{"compound": "Fe2Sc", "space_group": "Imma", "method": "DFT (r2SCAN)", "net moment per formula unit [μB]": 4.39}
{"compound": "LaNaS2", "space_group": "P2/m", "method": "DFT (r2SCAN)", "net moment per formula unit [μB]": 0.00}
{"compound": "Ti2ReAl", "space_group": "Fm-3m", "method": "DFT (PBEsol)", "net moment per formula unit [μB]": 0.00}
{"compound": "Cr2KO6Sb", "space_group": "Cmcm", "method": "DFT (r2SCAN)", "net moment per formula unit [μB]": 0.00}
{"compound": "Bi5In4Pb", "space_group": "I-4", "method": "DFT (r2SCAN)", "net moment per formula unit [μB]": 0.00}
{"compound": "In2NbO5", "space_group": "Pbcn", "method": "DFT (r2SCAN)", "net moment per formula unit [μB]": 0.00}
{"compound": "O9Ta3Y", "space_group": "P21/m", "method": "DFT (r2SCAN)", "net moment per formula unit [μB]": 0.00}
{"compound": "RuTe12V5", "space_group": "C2/m", "method": "r²SCAN+rVV10", "net moment per formula unit [μB]": 7.28}
{"compound": "EuOsSi", "space_group": "P4/nmm", "method": "DFT (r2SCAN)", "net moment per formula unit [μB]": 7.1}
{"compound": "Br2Mn", "space_group": "P-3m1", "method": "r²SCAN+D3", "remark": "D3 may have made this false; in its own antiferromagnetic order", "net moment per formula unit [μB]": 0.00}
{"compound": "SrZnPF", "space_group": "P4/nmm", "method": "DFT (r2SCAN)", "net moment per formula unit [μB]": 0.00}
{"compound": "Li2SbSe3", "space_group": "P-1", "method": "DFT (r2SCAN)", "net moment per formula unit [μB]": 0.00}
{"compound": "Fe4IrAl8", "space_group": "I4/mmm", "method": "DFT (r2SCAN)", "net moment per formula unit [μB]": 0.00}
{"compound": "Co4Fe5Ni", "space_group": "P4/m", "method": "hybrid DFT (HSE06)", "remark": "another spin order may be lower", "net moment per formula unit [μB]": 25.23}
{"compound": "B5Lu3O12", "space_group": "Pmna", "method": "hybrid DFT (HSE06)", "net moment per formula unit [μB]": 0.00}
{"compound": "C2Nb3S2", "space_group": "P-3m1", "method": "DFT (r2SCAN)", "net moment per formula unit [μB]": 0.00}
{"compound": "BiNi2Sc5", "space_group": "I4/mcm", "method": "DFT (r2SCAN)", "remark": "the magnetic order is undecided", "net moment per formula unit [μB]": 1.1}
{"compound": "Co3IrNi", "space_group": "Imm2", "method": "rVV10", "net moment per formula unit [μB]": 0.00}
{"compound": "F6KRh", "space_group": "R-3", "method": "DFT (PBEsol)", "remark": "other calculations of this phase find no net moment", "net moment per formula unit [μB]": 2.0}
{"compound": "Pa2PuRb3Te6", "space_group": "C2/m", "method": "r²SCAN+rVV10", "net moment per formula unit [μB]": 9.0}
{"compound": "In5RuU", "space_group": "P4/mmm", "method": "HSEsol", "remark": "not the ground state", "net moment per formula unit [μB]": 2.85}
{"compound": "FeNb2O8Y", "space_group": "P2/c", "method": "DFT (r2SCAN)", "net moment per formula unit [μB]": 0.00}
{"compound": "PtS10Sn2V2", "space_group": "P-3m1", "method": "sX-LDA", "remark": "another spin order may be lower", "net moment per formula unit [μB]": 2.00}
{"compound": "O3W", "space_group": "P6mm", "method": "DFT (r2SCAN)", "net moment per formula unit [μB]": 0.00}
{"compound": "Ga2SSi", "space_group": "P-4m2", "method": "r²SCAN+rVV10", "net moment per formula unit [μB]": 0.00}
{"compound": "Mn2NbO24P6V3", "space_group": "P1", "method": "r²SCAN+U", "net moment per formula unit [μB]": 0.00}
{"compound": "K2PdS2", "space_group": "Immm", "method": "r²SCAN+rVV10", "net moment per formula unit [μB]": 0.00}
{"compound": "TiZn5", "space_group": "Immm", "method": "DFT (r2SCAN)", "net moment per formula unit [μB]": 0.00}
{"compound": "Al5Ba3KO12SiTe", "space_group": "P2", "method": "DFT (r2SCAN)", "net moment per formula unit [μB]": 0.00}
{"compound": "La2NO", "space_group": "I41/amd", "method": "r²SCAN+rVV10", "net moment per formula unit [μB]": 0.00}
{"compound": "CrO4Y", "space_group": "I41/amd", "method": "PBE+D3", "remark": "D3 may have made this false", "net moment per formula unit [μB]": 1.00}
{"compound": "Sr4P", "space_group": "Fdd2", "method": "r²SCAN+rVV10", "net moment per formula unit [μB]": 0.98}